Simulation summary

PBEsol+DMFT run on orthorhombic Ir3CoLa2B4C2 (C222, #21) finished: γel = 17.58 mJ/(mol K²)
r2SCAN+rVV10 run on orthorhombic Rh2Y5Te2 (Cmce, #64) finished: ΔE_hull = 16 meV/atom, crystal binding energy relative to isolated atoms = 5.38 eV atom⁻¹, N(EF) = 0.47 per eV per atom, unrenormalized Sommerfeld coefficient γ0 = 9.99 mJ/(mol K²), calculated density = 6.48 g/cm³, formation enthalpy with spin-orbit coupling = -1.110 eV atom⁻¹